DFT results

With rigid-ion Morse (force field), we obtain for ordered Ba0.75Ca0.25O [No. 221] a conventional cell volume (8 atoms) of 153.9 Å³ and a volume per atom of 19.24 Å³. With GGA-PBEsol, we obtain for Sr9Te2Se [No. 12] a unit cell volume of 1085 Å³ and a number of atoms in the cell of 24. Calculations on lithium metasilicate [No. 36] with r²SCAN yield a unit cell volume of 234.0 Å³ and a number of formula units Z of 4. Calculations on CuGeP2 [No. 122] with GGA-PBEsol yield a unit cell volume of 294.2 Å³, a number of formula units Z of 4 and a volume per atom of 18.39 Å³. Calculations on zirconium mercury carbide (Zr6Hg6C5) [No. 164] with r²SCAN yield a unit cell volume (Z = 1) of 298.9 Å³ and a volume per atom of 17.58 Å³. Calculations on trigonal selenium [No. 152] with r2SCAN+rVV10 yield a volume of the conventional unit cell of 80.61 Å³, a number of atoms in the cell of 3 and a volume per atom of 26.87 Å³. Calculations on indium aluminum phosphide (In2AlP3) [No. 36] with r2SCAN+rVV10 yield a unit-cell volume (Z = 4) of 567.9 Å³. With r2SCAN+D3, we obtain for PBr6Cl11 [No. 146] a unit cell volume (hexagonal axes, Z = 3) of 1573 Å³. Calculations on Ta3W2NiSi3 [Amm2] with r²SCAN yield a unit-cell volume (Z = 2) of 264.4 Å³. Calculations on NaTaTeO6 [No. 4] with r²SCAN yield a volume of the conventional unit cell (18 atoms) of 219.2 Å³. Calculations on tetragonal perovskite SnTiO3 with MACE-MPA-0 (machine-learned potential) yield a volume of the unit cell of 73.50 Å³ and a number of atoms in the cell of 5. With MACE-MPA-0 (machine-learned potential), we obtain for scandium gold oxide (Sc3AuO6) [No. 2] a cell volume (Z = 1) of 118.8 Å³.